The (110) surface plane of Mo3Co2N [P4132] (outermost layer 2 Co (out of Co2N), subsurface 2 Co and, on the other side, outermost layer N (out of Co2N), subsurface 2 Mo) was studied in r²SCAN, where its mean surface energy equals 2.70 J/m² and its mean tensile surface stress averaged over directions equals 1.9 N/m. Ti2W2Mn [I4/mmm] was studied in r²SCAN, where its site moments (Ti) equals -0.48 μB, its site moments (W) equals 0.04 μB and its site moments (Mn) equals 3.03 μB. SrMgIn3 [F222] was studied in GGA-PBEsol, where its computed band gap equals 0.00 eV. Within r²SCAN, BiRhO3 [R3c] (evaluated at temperature T = 600 K) is found to have a frequency below which heat is carried in 100 nm grains (50%) of 61 cm-1 and a frequency below which heat is carried in 100 nm grains (90%) of 263 cm-1. HfZnAl [P-6m2] was studied in r²SCAN, where its shear modulus equals 91.2 GPa, its Young's modulus equals 220 GPa, its Poisson ratio equals 0.20, its density equals 8.88 g/cm³, its hydrostatic bulk modulus equals 124 GPa and its universal anisotropy index equals 0.20. Within r²SCAN, Nd2Tc2O7 [Fd-3m] is found to have an elastic constant (C11) of 305 GPa, an elastic constant (C12) of 143 GPa and an elastic constant (C44) of 104 GPa. LaCrO3 [R-3c] was studied in HSE, where its sizes of the largest moments within atomic spheres (Cr) equals 2.40 μB. When LaCrO3 (perovskite, Pnma) is measured, the ordered moment is 2.8 μB (for Cr). Va(Se) in CdZn4Se4S [Imm2] (Wyckoff position 4d (0, 0.3, 0.27)) was studied in r²SCAN with HSE06 band edges (remark: further charges may be stable), where its zero phonon line (electron capture at charge +1) equals 1.29 eV, its relaxation energy (electron capture at charge +1) equals 1.19 eV, its mean phonon energy (electron capture at charge +1) equals 10 meV, its lower bound on the Huang Rhys factor (electron capture at charge +1) equals 120.6 and its classical barrier to nonradiative capture (electron capture at charge +1) equals 0.00 eV. Within r²SCAN, Ra3Sc4O9 [R-3m] is found to have a volume of 14.8 Å³ per atom. Within r²SCAN, Ba3Au2Al4 [C2/m] is found to have a colour CIELAB (L*) of 76, a colour CIELAB (a*) of 0.00, a colour CIELAB (b*) of 6 and a colour CIELAB (C*) of 6. Within r²SCAN+U, Zn2VO4 [C2/m] is found to have an elastic constant (C44) of 57.5 GPa, an elastic constant (C55) of 64.1 GPa, an elastic constant (C66) of 45.8 GPa, an elastic constant (C15) of -58.5 GPa, an elastic constant (C25) of -64.0 GPa and an elastic constant (C35) of -93.2 GPa. Within r²SCAN, Ta2Pd3Se8 [Pbam] is found to have a gap slope with pressure of -98.3 meV/GPa, a computed gap slope with log volume of 2.13 eV, a computed least direct gap slope with log volume of 1.33 eV and a hydrostatic bulk modulus of 21.7 GPa. Within r²SCAN, CuAl2O4 [Cm] is found to have a mean on site force constant (Cu) of 182 N/m, a mean on site force constant (Al) of 315 N/m and a mean on site force constant (O) of 251 N/m. Mg2BeN2 [I4/mmm] was studied in GGA-PBEsol, where its lowest optical phonon at the zone centre (negative if imaginary) equals 242.9 cm⁻¹, its mean lattice thermal conductivity at 300 K equals 21.09 W/(m K), its lattice thermal conductivity across the c axis at 300 K equals 22.64 W/(m K), its lattice thermal conductivity along the c axis at 300 K equals 17.99 W/(m K) and its mean lattice thermal conductivity at 300 K with a single isotope of each element equals 22.43 W/(m K). Ga3Al2As3P2 [Cm] was studied in r²SCAN, where its lowest optical phonon at the zone centre (negative if imaginary) equals 74.65 cm⁻¹. Within r²SCAN, Y4GeN3 [P63/mmc] is found to have a density of 5.78 g/cm³, an energy above competing phases of 75 meV/atom, a cohesive energy of 5.98 eV/atom and a states at Fermi level of 0.14 per eV per atom. Within HSE, the (001) surface plane of Ni3Sn(PO4)4 [Pm] (outermost layer O, subsurface P, O, 2 O and Ni, from the bulk band edges) (remark: The electron affinity lies outside the usual range, so it may be wrong) is found to have a surface ionization energy of 10.76 eV. La2SiAs [Cmcm] was studied in r²SCAN+rVV10, where its field gradient Vzz (Si) equals -4.27 ×10²¹ V/m², its field gradient's asymmetry (Si) equals 0.49, its field gradient Vzz (As) equals -0.55 ×10²¹ V/m², its field gradient's asymmetry (As) equals 0.57, its quadrupole coupling size (As) equals 4.14 MHz and its highest NQR line (As) equals 2.18 MHz. Electrons in PbAlO(BO3) [Pnma] was studied in HSE06 + SOC, where its highest power factor over relaxation time (300 K) equals 16 ×10¹⁰ W/(m K² s), its highest power factor over relaxation time (600 K) equals 30 ×10¹⁰ W/(m K² s) and its highest power factor over relaxation time (900 K) equals 41 ×10¹⁰ W/(m K² s). Ba3Lu2OsO9 [P-3m1] was studied in r²SCAN, where its site moments (Os) equals 0.90 μB. Within r²SCAN+rVV10, CsAgBr2 [P4/nmm] is found to have a formation energy of -1.25 eV per atom. Sn4Pb [I4/m] was studied in PBEsol+D3(BJ), where its formation energy equals -0.09 eV per atom. A random alloy of CdZnSe (48.6% Cd) [F-43m] was studied in r²SCAN+rVV10, where its volume equals 25.1 Å³ per atom. Within r²SCAN + SOC, electrons in BaSr3Ca2Mo2O12 [R3m] is found to have a Seebeck coefficient at 300 K (doping 1e+18 per cm³) of -620 μV/K, a Seebeck coefficient at 300 K (doping 1e+19 per cm³) of -422 μV/K, a Seebeck coefficient at 300 K (doping 1e+20 per cm³) of -232 μV/K and a Seebeck coefficient at 300 K (doping 1e+21 per cm³) of -86 μV/K. PbZr(PO4)2 [C2/m] was studied in r²SCAN, where its computed least direct gap equals 4.78 eV and its computed band gap with spin-orbit coupling equals 4.33 eV. Within r²SCAN, LaNi3Ga [Imma] is found to have an electrons per atom (filled shells, La 5d) of 2.2, a band centre from the Fermi level (filled shells, La 5d) of -2.61 eV, an electrons per atom (filled shells, La 4f) of 0.2, a band centre from the Fermi level (filled shells, La 4f) of -1.77 eV, an electrons per atom (filled shells, Ni 3d) of 8.9 and a band centre from the Fermi level (filled shells, Ni 3d) of -2.00 eV. Within PET-OMAD-S (machine-learned potential), Va(Pt)^0 (next to 10 Cu and 2 Pt) in Pt3Cu5 [Cmmm] (supercell of 32 atoms, under platinum-rich conditions) is found to have a formation energy of 1.50 eV. Within SG4, Mg5ZnTe6 [P-31m] (+2% uniaxial strain along [0001]) is found to have a volume of 25.3 Å³ per atom. La2Ni3AgSn4 [P-4m2] was studied in r²SCAN, where its shear modulus equals 35.8 GPa, its Young's modulus equals 95.6 GPa, its Poisson ratio equals 0.33, its density equals 8.11 g/cm³, its hydrostatic bulk modulus equals 95.7 GPa and its universal anisotropy index equals 0.27. Within HSE, Sn(Ni)^0 in Ni3InSnSe2 [R-3m] (28-atom supercell) is found to have a density of states within about 0.4 eV of the Fermi level of 0.312 states/eV per atom. Within r²SCAN, Ba3Al2F12 [Pnnm] (evaluated at temperature T = 300 K) is found to have a median free path (heat carriers) of 8.1 nm, a median speed (heat carriers) of 2.0 km/s and a median lifetime (heat carriers) of 3.7 ps. SiGeS2Se2 [C2/m] (SL with (m, n) = (1, 1)) was studied in rev-vdW-DF2, where its computed band gap equals 1.24 eV.